With r²SCAN+SOC, we obtain for Ba3Al2ThO8 (P-3m1) a r2SCAN gap with the coupling of 4.51 eV. Calculations on orthorhombic ordered Rb$_{0.5}$Na$_{0.5}$NH$_{2}$ (Pnma) with r²SCAN+SOC yield a r2SCAN gap with the coupling of 2.68 eV. Calculations on CsCl-type caesium iodide (Pm$\bar{3}$m) with r²SCAN+SOC yield a r2SCAN gap with the coupling of 4.35 eV. Measurements on CsI (Pm-3m) find a band gap of 6.1 eV (CsCl type, mostly low-temperature values). Calculations on C7H13Cl3HgN2 (Cc) with r²SCAN+SOC yield a r2SCAN gap with the coupling of 3.63 eV.